Simulation summary

[PET-OMAD-S (machine-learned potential)] Hf2TiN3 (P-3m1, no. 164): volume of the conventional unit cell (6 atoms) = 64.25 Å³, volume per atom = 10.71 Å³
[optB86b-vdW] AgBSi (P63/mmc, no. 194): volume of the conventional unit cell = 84.84 Å³, number of atoms in the cell = 6
[r2SCAN+rVV10] 2H-WSe2 (P63/mmc): volume of the conventional unit cell (6 atoms) = 124.0 Å³
[r2SCAN meta-GGA] Ti6CN3 (P21/m, no. 11): volume of the conventional unit cell = 222.8 Å³, number of atoms in the cell = 20
[r2SCAN+rVV10] Pb2SnO4 (Pbam, no. 55): volume of the conventional unit cell (Z = 4) = 481.0 Å³, volume per atom = 17.18 Å³
[DFT (PBEsol)] CsAuSe2 (P4/mbm, no. 127): volume of the conventional unit cell = 252.7 Å³, number of atoms in the cell = 8
[MACE-MPA-0 (machine-learned potential)] CdMnTe2 (I-42d) (remark: not the ground state): volume of the conventional unit cell (Z = 4) = 558.3 Å³
[DFT-LDA] Ge4SnSeTe4 (R3m): volume of the conventional unit cell (hexagonal axes) = 779.5 Å³, number of formula units Z = 3
[PET-OMat-S (machine-learned potential)] SbTeSe3 (P21/m, no. 11) (remark: doubtful: it relaxed to a cell whose proportions differ from the given one's by over 8%): volume of the conventional unit cell = 318.8 Å³, number of atoms in the cell = 10
[r2SCAN meta-GGA] Li2MgTiO4 (P21/c, no. 14): volume of the conventional unit cell = 366.7 Å³, number of atoms in the cell = 32
[SevenNet-0+D3(BJ) (machine-learned potential)] ZnCdTaN3 (Cm, no. 8): volume of the conventional unit cell = 674.4 Å³, number of atoms in the cell = 48
[r2SCAN+U] NiAl2O4 (Imma, no. 74): volume of the conventional unit cell (Z = 4) = 264.9 Å³
[DFT (PBEsol)] PtCoGeSi (P21/m, no. 11): volume of the conventional unit cell = 110.0 Å³, number of atoms in the cell = 8, volume per atom = 13.74 Å³
[r2SCAN+U] LuVF7 (P21/m, no. 11): volume of the conventional unit cell = 247.5 Å³, number of atoms in the cell = 18
[PBEsol+D3(BJ)] ZnAsS3 (C2/m, no. 12): volume of the conventional unit cell (20 atoms) = 382.6 Å³
[DFT (PBE)] Ba2LaNbO6 (C2/m, no. 12): volume of the conventional unit cell = 330.1 Å³, number of atoms in the cell = 20
[WC] MnAlSn (I4mm): volume of the conventional unit cell (6 atoms) = 90.95 Å³
[vdW-DF3-opt2] Tl3CuNb2Se12 (P21/c, no. 14): volume of the conventional unit cell = 1888 Å³, number of atoms in the cell = 72, volume per atom = 26.22 Å³
[PBE+D3(BJ)] Bi2Te3-type In2Te3 (R-3m): volume of the conventional unit cell (hexagonal axes) = 449.8 Å³, number of atoms in the cell = 15, volume per atom = 29.98 Å³
[PET-OMAD-S (machine-learned potential)] InAl5N6 (Cm, no. 8): volume of the conventional unit cell (24 atoms) = 269.4 Å³
[r2SCAN meta-GGA] PuRhHg (Cmcm, no. 63): volume of the conventional unit cell (12 atoms) = 261.8 Å³
[EAM (force field)] AlCu (R-3m): volume of the conventional unit cell (hexagonal axes) = 160.5 Å³, number of atoms in the cell = 12
[r2SCAN meta-GGA] NbFeSi2 (Pbam, no. 55): volume of the conventional unit cell (48 atoms) = 629.8 Å³
[DFT-LDA] Mg2Pb2SSe3 (P3m1): volume of the conventional unit cell = 235.8 Å³, number of formula units Z = 1, volume per atom = 29.48 Å³
[PBE+D3(BJ)] TiReS2Te2 (P-6m2): volume of the conventional unit cell (6 atoms) = 126.5 Å³
[SevenNet-l3i5 (machine-learned potential)] ScInGa2S6 (P-3m1, no. 164): volume of the conventional unit cell (Z = 1) = 213.7 Å³
[r2SCAN+D3(BJ)-ATM] KY2CuS4 (Cmcm, no. 63): volume of the conventional unit cell = 717.1 Å³, number of formula units Z = 4
[r2SCAN meta-GGA] SrSc2TiS6 (R-3, no. 148): volume of the conventional unit cell (hexagonal axes, 30 atoms) = 733.8 Å³, volume per atom = 24.46 Å³
[BEEF-vdW] BeCd3Te4 (P-43m): volume of the conventional unit cell = 264.8 Å³, number of atoms in the cell = 8, volume per atom = 33.09 Å³
[DFT (PBEsol)] cubic KZnF3: volume of the conventional unit cell = 66.41 Å³, number of atoms in the cell = 5, volume per atom = 13.28 Å³
[DFT (PBEsol)] Cu2As (P4/nmm): volume of the conventional unit cell = 82.16 Å³, number of formula units Z = 2
[r2SCANh] Y3Sc2Al3O12 (Ia-3d): volume of the conventional unit cell (Z = 8) = 1866 Å³